- LaMgCu2Al (I-4m2): r2SCAN Cu–Cu nearest-neighbor distance 2.50 Å, Cu–Al nearest-neighbor distance 2.61 Å, Mg–Cu nearest-neighbor distance 2.61 Å, La–Cu nearest-neighbor distance 3.22 Å
- KV2SbO8 (Pnma): r2SCAN average vibrational frequency of the potassium atoms 99 1/cm, average vibrational frequency of the vanadium atoms 421 1/cm, average vibrational frequency of the antimony atoms 234 1/cm, average vibrational frequency of the oxygen atoms 439 1/cm